{"formula": "Hf₂AlO", "sg": "P6₃/mmc, #194", "xc": "r2SCAN+rVV10", "conventional cell volume [Å³]": 122.0, "number of formula units Z": 2}
{"formula": "BeAg₂SiS₄", "sg": "P1, #1", "xc": "PET-OMAD-S (machine-learned potential)", "cell volume V (24 atoms) [Å³]": 446.9}
{"formula": "ordered Hf₀.₅Ti₀.₅O₂", "sg": "P4̄m2, #115", "xc": "SevenNet-l3i5 (machine-learned potential)", "cell volume [Å³]": 64.04, "number of atoms in the cell": 6}
{"formula": "Hg₂SSe", "sg": "P4̄m2, #115", "xc": "PBE", "unit cell volume [Å³]": 115.5, "number of formula units Z": 1}
{"formula": "PdTa₂Se₆", "sg": "C2/m, #12", "xc": "r2SCAN+rVV10", "volume of the conventional unit cell [Å³]": 401.6, "number of atoms in the cell": 18}
{"formula": "CsTb7Ni4Cu12Si14Sb2", "sg": "P4/mmm", "xc": "r2SCAN", "cell volume V (40 atoms) [Å³]": 675.6}
{"formula": "Al₅P₄As", "sg": "I4̄m2, #119", "xc": "r2SCAN", "unit-cell volume [Å³]": 420.0, "number of formula units Z": 2, "volume per atom [Å³]": 21.00}
{"formula": "ZnGePAs", "sg": "I2₁2₁2₁, #24", "xc": "PBEsol", "unit-cell volume [Å³]": 335.6, "number of formula units Z": 4}
{"formula": "uranic oxide", "sg": "P6₃/mmc, #194", "xc": "r2SCAN+D4", "unit cell volume [Å³]": 101.6, "number of atoms in the cell": 8}
{"formula": "Ag₃Te₄Cl", "sg": "R3m, #160", "xc": "r2SCAN+rVV10", "unit cell volume (hexagonal axes, 24 atoms) [Å³]": 766.6, "volume per atom [Å³]": 31.94}
{"formula": "Zn₆S₄SeTe", "sg": "P3m1, #156", "xc": "PET-OMat-S (machine-learned potential)", "unit cell volume (12 atoms) [Å³]": 266.9}
{"formula": "Ga₄As₃Sb", "sg": "Pmm2, #25", "xc": "GFN1-xTB (tight binding)", "unit cell volume [Å³]": 202.3, "number of formula units Z": 1}